Na2Sn4O9 [P-3c1] was studied in r2SCAN+rVV10, where its mass density equals 6.03 g cm⁻³, its energy relative to competing phases equals 68 meV per atom and its E_coh per atom equals 4.68 eV per atom.
amorphous Ti61W18Co15Mo6 was studied in r2SCAN (remark: a learned potential made the glass), where its ρ equals 8.113 g cm⁻³, its mean coordination number (MCN) equals 12.56, its average nearest-neighbor bond length equals 2.831 Å and its formation energy equals 0.067 eV per atom.